Computed values

U4Os7Si6 (I4/mmm) by r2SCAN meta-GGA => bulk modulus 192 GPa
MgRhP (P21/c) by r2SCAN+rVV10 => energy of formation -0.77 eV/atom
Cr3Ga (P4/mmm) by r2SCAN meta-GGA => net moment 0.75 μB/atom
Ag<sub>6</sub>IF<sub>12</sub> (R-3) by r2SCAN meta-GGA => net spin moment (with spin-orbit coupling) 0.96 μB per formula unit